Calculated properties

r²SCAN run on BaBiSnF7 (P2_1/c, monoclinic) finished: unit cell volume (40 atoms) = 666.8 Å³